Tl₃In on an a-HfO₂ substrate by r2SCAN with HSE06 band edges (remark: a learned potential made the glass; doubtful) -> barrier height ΦBp 4.03 eV
Li4GaCr3O8 (P2/m) by r2SCAN+U -> Ga–O nearest-neighbor distance 1.99 Å, Cr–O nearest-neighbor distance 2.00 Å, Li–O nearest-neighbor distance 2.12 Å
Mg₂VN₃ (#36) by r2SCANh -> computed Eg 2.96 eV
La₄MgPt (#216) by DFT (r2SCAN) -> partial DOS of La 5d states at EF per eV and La atom 1.10, partial DOS of La 4f states at EF per eV and La atom 0.11, partial DOS of Pt 5d states at EF per eV and Pt atom 0.17
Ba₃MgSn₂O₉ (#164) by DFT (r2SCAN) -> Curie point Tc 233 K, mean-field transition temperature TMF 335 K, paramagnetic Curie temperature θp 335 K, magnon bandwidth 845 meV
ScRu₃Ga₂ (#65) by DFT (r2SCAN) -> imaginary part of the interband dielectric function at 3 eV 16, imaginary part of the interband dielectric function at 5 eV 11
Ba₂LuAuO₆ (#225) by DFT (r2SCAN) -> number of electrons in occupied 5d states per Au atom 8.1, gold 5d band centre (filled states only, valence band top at zero) -5.33 eV, number of electrons in occupied 2p states per O atom 5.1, oxygen 2p band centre (filled states only, valence band top at zero) -1.71 eV
Li4GeO4 (Cmcm) by DFT (r2SCAN) -> percent expansion of the a axis for 1% volume expansion 0.32, axial strain εb (%) at a volume strain of 1% 0.39, relative change in cell parameter c (%) for a relative volume change of 1% 0.29
Ca₂ZnBiN (#123), T = 600 K by DFT (r2SCAN) (remark: metallic, and in good metals electrons carry most of the heat; the lattice part leaves out scattering by electrons, so may be too high) -> lattice thermal conductivity along the a axis 1.7 W/m-K, lattice thermal conductivity along the b axis 1.7 W/m-K, lattice thermal conductivity along the c axis 2.2 W/m-K
HfTiMn₂ (#225), double counting: fixed, bands: pbesol, kelvin: 600 by PBEsol+DMFT at 600 K with a fixed double counting, paramagnetic -> paramagnetic DMFT band gap 0.0 eV, m*/m_band (DMFT) 1.87, Sommerfeld constant per formula unit calculated within DMFT 31.2 mJ/(mol K²), maximum single-axis long-lived local moment of the paramagnetic phase from DMFT 1.03 Bohr magnetons, highest DMFT-calculated instantaneous local moment along the quantization axis 2.23 Bohr magnetons
HfSe₃ (#11) by r2SCAN+rVV10 -> vibrational Helmholtz free energy at 50 K 26 meV per atom, vibrational Helmholtz free energy at 100 K 21 meV per atom, vibrational Helmholtz free energy at 200 K -1 meV per atom, vibrational Helmholtz free energy at 298 K -35 meV per atom, vibrational Helmholtz free energy at 600 K -181 meV per atom, vibrational Helmholtz free energy at 1000 K -436 meV per atom
BaSmCuO₂(BO₃) (#100) by DFT (r2SCAN) -> B–O nearest-neighbor distance 1.38 Å, Cu–O nearest-neighbor distance 1.92 Å, Sm–O nearest-neighbor distance 2.44 Å, Ba–O nearest-neighbor distance 2.78 Å
Y₂MgMnO₆ (#14), T = 300 K by r2SCAN+U -> 50% quantile of the κL-weighted phonon frequency distribution for a 100 nm grain size 90 cm-1, 90% quantile of the κL-weighted phonon frequency distribution for a 100 nm grain size 289 cm-1
RbAuO (I4/mmm) by DFT (r2SCAN) -> ε_inf 3.68, ε0 − ε∞ 2.75, refractive index n 1.92, optical birefringence 0.249, sub-bandgap reflectance 0.099, optical polarizability 8.14 Å³ per formula unit
Bi₂(SO₄)₃ (#148), (0001) surface, outermost layer Bi, subsurface 3 O, from the bulk band edges by hybrid DFT (HSE06) -> surface ionization potential 8.34 eV
Hf₂NbMn (#123) by DFT (r2SCAN) -> width of the hyperbolic region 0.00 eV, interband ε2 averaged over 800–2500 nm 49
La₃Ni₄Ga₄ (#217) by DFT (r2SCAN) -> D(EF) 0.57 per eV per atom
PbSe (P63mc), electrons by HSE06 + SOC -> thermopower at 900 K for a doping level of 1e+18 cm⁻³ -44 μV/K, thermopower at 900 K for a doping level of 1e+19 cm⁻³ -101 μV/K, thermopower at 900 K for a doping level of 1e+20 cm⁻³ -191 μV/K, thermopower at 900 K for a doping level of 1e+21 cm⁻³ -77 μV/K
V3AlB4 (Pmmm) by r2SCAN + SOC -> net spin magnetization 0.19 T
Ru₂HfSb (#123) by DFT (r2SCAN) -> volume-normalised absorption cross-section of a small spherical particle in water over 400–700 nm 7.6 μm²/μm³, volume-normalised absorption cross-section of a small spherical particle in water over 700–1350 nm 5.1 μm²/μm³
perovskite SrHfS3 (Pnma) by DFT (r2SCAN) -> strontium electric field gradient (Vzz) 1.77 ×10²¹ V/m², η of the EFG at Sr 0.29, absolute value of the nuclear quadrupole coupling constant of strontium 13.0 MHz, highest Sr NQR frequency 2.16 MHz, hafnium electric field gradient (Vzz) -11.0 ×10²¹ V/m², η of the EFG at Hf 0.74
BaAuP (#63) by r2SCAN+rVV10 -> Au–P nearest-neighbor distance 2.39 Å, Ba–P nearest-neighbor distance 3.25 Å
MoCr₂Pt₈ (#12) by DFT (r2SCAN) -> absolute value of the nuclear quadrupole coupling constant of chromium 4.72 MHz, highest Cr NQR frequency 2.46 MHz
Ni₆Cu₅Ge (#71) by DFT (r2SCAN) -> maximum ρλ over the transport axes 10.4 ×10⁻¹⁶ Ω m²